{"compound": "ZnCr₂Se₂S₂", "space_group": "F4̄3m", "method": "r²SCAN", "total magnetic moment [μB per formula unit]": 0.00}